* rhombohedral CdIn4Sb4Se in R3m, rhombohedral, electron transport: r2SCAN + spin-orbit coupling (remark: The undoped crystal's own electrons and holes change the coefficient by 10 μV/K or more up to 10¹⁸ per cm³ at 300 K, up to 10¹⁸ at 600 K and up to 10¹⁹ at 900 K, and the second set's often at heavier doping and lower temperature too. Those values hang on the gap, and on giving electrons and holes the same relaxation time. r2SCAN can close a real gap. HSE06 gives these bands a gap of 0.09 eV) Seebeck coefficient at 300 K and a carrier concentration of 1e+18 cm⁻³ -77 μV/K, Seebeck coefficient at 300 K and a carrier concentration of 1e+19 cm⁻³ -44 μV/K
* trigonal Zn3N2 in P-3m1, trigonal: DFT (PBEsol) enthalpy of formation 0.19 eV/atom; vs observed: Zn3N2 (cubic, Ia-3): formation enthalpy = -23 kJ/mol
* Y3C2 in R-3m, -0.8% biaxial strain in the (11-20) plane: r2SCAN meta-GGA volume 21.2 Å³/atom
* orthorhombic HfZr2PtAu2Al3 in Amm2, orthorhombic: DFT-LDA electronic DOS in a window of about ±0.2 eV centered on the Fermi energy 0.383 states/eV per atom
* orthorhombic CmWN3 in Ama2, orthorhombic: r2SCAN meta-GGA mh* (∥ c) 3.0 m0, mh* (∥ a) 4.8 m0, hole eff. mass (b direction) 36 m0
* monoclinic In8Ga2Bi in C2/m, monoclinic: r2SCAN meta-GGA real part of the relative permittivity at 633 nm -37, imaginary permittivity ε″ at 633 nm 22
* tetragonal CdO in I4/m, tetragonal, [100] axis strained uniaxially by +3.6%: HSE06 hybrid DFT lowest optical phonon frequency at Γ (imaginary shown as negative) 46.44 cm⁻¹
* cubic BaF2, point defect Sc_Ba: HSE06 hybrid DFT (0/+) defect level above the top of the valence band 7.64 eV, (0/+) defect level below the bottom of the conduction band 1.12 eV, (−/0) defect level above the top of the valence band 8.02 eV, (−/0) defect level below the bottom of the conduction band 0.75 eV, (2−/−) defect level above the top of the valence band 8.68 eV, (2−/−) defect level below the bottom of the conduction band 0.09 eV
* orthorhombic CrFeB in Pnma, orthorhombic: r2SCAN meta-GGA DOS at EF 0.46 per eV per atom
* triclinic Sc5SeS5 in P-1, triclinic: r2SCAN+SOC electronic DOS in a window of about ±0.4 eV centered on the Fermi energy 0.376 states/eV per atom
* cubic Fr2ThBr6 in Fm-3m, cubic: r2SCAN + spin-orbit coupling spin-orbit-induced spin splitting in the valence band 0.00 meV, spin-splitting parameter α of the valence band 0.00 eV Å, SOC-induced conduction-band spin splitting 0.00 meV, conduction-band spin-splitting coefficient α 0.00 eV Å
* monoclinic LiSrAcS3 in P2_1/m, monoclinic: r2SCAN+rVV10 volume 26.2 Å³/atom
* 1T-TiS2: HSE06 + spin-orbit coupling intrinsic conductivity per unit relaxation time (σ/τ) at T = 300 K 5.5e-05 ×10¹⁸ per Ω m s, intrinsic conductivity per unit relaxation time (σ/τ) at T = 600 K 0.043 ×10¹⁸ per Ω m s, intrinsic conductivity per unit relaxation time (σ/τ) at T = 900 K 0.53 ×10¹⁸ per Ω m s
* Na6Ge2S7 in C2/c: r2SCAN meta-GGA elastic stiffness constant C46 -3.1 GPa
* orthorhombic SrCoGa4 in Pmma, orthorhombic, (1 0 2) face, nonmagnetic calculation: r2SCAN meta-GGA work function Φ 3.63 eV
* KTaAs2 in I-42d, +0.8% biaxial strain in the (001) plane: r2SCAN meta-GGA (remark: without LO-TO splitting) highest Γ-point phonon frequency 299 cm⁻¹
* monoclinic Ni3Rh4Ir2 in C2/m, monoclinic: r2SCAN meta-GGA logarithmic derivative of the magnetic moment with respect to volume 3.84, B 261 GPa
* orthorhombic Ca2FeRh2 in Immm, orthorhombic: r2SCAN meta-GGA (remark: metallic, and in good metals electrons carry most of the heat) Pugh's ratio B/G 2.58, vl 4.75 km s⁻¹, transverse elastic wave velocity vt 2.40 km s⁻¹, average speed of sound 2.69 km s⁻¹, Debye characteristic temperature 296 K, glass limit of κ_lat 0.72 W/m-K
* rhombohedral Hf2Te3 in R-3, rhombohedral: r2SCAN+rVV10 computed energy band gap 0.00 eV
* tetragonal Ca2Pd4SnGe3 in P-4m2, tetragonal: r2SCAN meta-GGA DOS(EF) (with SOC) 0.42 per eV per atom
* BiOAt in P4/nmm: HSE06 hybrid DFT computed energy band gap 1.52 eV
* tetragonal Sr2IrZn3Ga4 in P-4m2, tetragonal: r2SCAN meta-GGA G 33.8 GPa, E 87.2 GPa, Poisson ratio (ν) 0.29, mass density 7.07 g/cm³, B 68.7 GPa, Ranganathan–Ostoja-Starzewski anisotropy index 0.36
* NaLiCu2F8 in I422: r2SCAN meta-GGA shortest Cu–F bond length 1.76 Å, shortest Li–F bond length 2.26 Å, shortest Na–F bond length 2.34 Å
* tetragonal Ti10NiSb5 in I422, tetragonal, 121Sb Mössbauer parameters: r2SCAN meta-GGA average Mössbauer isomer shift (IS) referenced to InSb 2.37 mm/s
* cubic ZnSe (100)/orthorhombic YCuS2 (100) interface: r2SCAN+rVV10 work of separation 0.545 J/m², shortest film–substrate distance 2.30 Å, interface dipole 0.0237 eV
* orthorhombic CsBe4(BO3)3 in Pnma, orthorhombic, temp. 600 K: r2SCAN meta-GGA median free path of the heat carriers 3.0 nm, v_median of heat-carrying phonons 2.3 km s⁻¹, median lifetime of the phonons responsible for heat conduction 1.2 ps
* orthorhombic K3MoO4 in Pmn2_1, orthorhombic: r2SCAN, with HSE06's ε∞ static relative permittivity 5.7
* monoclinic Zr2Ta2NbCo in C2/m, monoclinic: SCAN (remark: doubtful: the average over energy may be far from the value at the Fermi level itself, and can even change the other way) electronic DOS in a window of about ±0.2 eV centered on the Fermi energy 0.684 states/eV per atom
* cubic La21Fe8C12Sb7 in Fm-3m, cubic: r2SCAN meta-GGA G 32.1 GPa, E 81.9 GPa, Poisson ratio (ν) 0.28, mass density 6.41 g/cm³, B 60.8 GPa, Ranganathan–Ostoja-Starzewski anisotropy index 0.00
* monoclinic Na2Ti3Cl8 in C2/m, monoclinic, temp. 300 K: r2SCAN+U 50% quantile of the κL-weighted phonon frequency distribution 45 cm⁻¹, 90% quantile of the κL-weighted phonon frequency distribution 119 cm⁻¹
* tetragonal YAg8 in I4/mmm, tetragonal: r2SCAN meta-GGA computed energy band gap 0.00 eV
* orthorhombic Ba2NiSi3 in Fmmm, orthorhombic: r2SCAN meta-GGA (remark: metallic, and in good metals electrons carry most of the heat) Pugh's ratio B/G 1.64, vl 4.86 km s⁻¹, transverse elastic wave velocity vt 2.82 km s⁻¹, average speed of sound 3.13 km s⁻¹, Debye characteristic temperature 320 K, glass limit of κ_lat 0.69 W/m-K